Computed values

Task: estimate the r2SCAN result for Rh<sub>6</sub>LaGe<sub>3</sub>As (P-6m2, no. 187).
Answer: absorption cross section per particle volume (C<sub>abs</sub>/V) for a small sphere immersed in water, 400 to 700 nm 13 μm²/μm³ and absorption cross section per particle volume (C<sub>abs</sub>/V) for a small sphere immersed in water, 700 to 1350 nm 4.3 μm²/μm³

Task: estimate the r2SCAN result for Al<sub>5</sub>Ti<sub>3</sub> (P4/mmm, no. 123).
Answer: absorption cross section per particle volume (C<sub>abs</sub>/V) for a small sphere immersed in water, 400 to 700 nm 14 μm²/μm³ and absorption cross section per particle volume (C<sub>abs</sub>/V) for a small sphere immersed in water, 700 to 1350 nm 4.8 μm²/μm³

Task: estimate the r2SCAN+rVV10 result for PdY<sub>4</sub>TeSe<sub>2</sub> (P2/m, no. 10).
Answer: absorption cross section per particle volume (C<sub>abs</sub>/V) for a small sphere immersed in water, 400 to 700 nm 21 μm²/μm³ and absorption cross section per particle volume (C<sub>abs</sub>/V) for a small sphere immersed in water, 700 to 1350 nm 13 μm²/μm³

Task: estimate the r2SCAN result for Pt<sub>2</sub>NiCa<sub>2</sub> (Immm, no. 71).
Answer: absorption cross section per particle volume (C<sub>abs</sub>/V) for a small sphere immersed in water, 400 to 700 nm 18 μm²/μm³ and absorption cross section per particle volume (C<sub>abs</sub>/V) for a small sphere immersed in water, 700 to 1350 nm 6.4 μm²/μm³

Q: What does r2SCAN give for InHf<sub>4</sub>C<sub>2</sub>S (P-6m2, no. 187)?
A: The absorption cross section per particle volume (C<sub>abs</sub>/V) for a small sphere immersed in water, 400 to 700 nm is 17 μm²/μm³ and the absorption cross section per particle volume (C<sub>abs</sub>/V) for a small sphere immersed in water, 700 to 1350 nm is 5.4 μm²/μm³.

Q: What does r2SCAN give for RhRu<sub>2</sub>NpB<sub>2</sub> (Cmmm, no. 65)?
A: The absorption cross section per particle volume (C<sub>abs</sub>/V) for a small sphere immersed in water, 400 to 700 nm is 12 μm²/μm³ and the absorption cross section per particle volume (C<sub>abs</sub>/V) for a small sphere immersed in water, 700 to 1350 nm is 4.3 μm²/μm³.

Q: What does r2SCAN give for Rh<sub>2</sub>GeP (Pmc2<sub>1</sub>, no. 26)?
A: The absorption cross section per particle volume (C<sub>abs</sub>/V) for a small sphere immersed in water, 400 to 700 nm is 9.7 μm²/μm³ and the absorption cross section per particle volume (C<sub>abs</sub>/V) for a small sphere immersed in water, 700 to 1350 nm is 3.3 μm²/μm³.

Q: What does r2SCAN give for Ir<sub>4</sub>Sr<sub>2</sub>GeSb<sub>3</sub> (P-4m2, no. 115)?
A: The absorption cross section per particle volume (C<sub>abs</sub>/V) for a small sphere immersed in water, 400 to 700 nm is 25 μm²/μm³ and the absorption cross section per particle volume (C<sub>abs</sub>/V) for a small sphere immersed in water, 700 to 1350 nm is 6.1 μm²/μm³.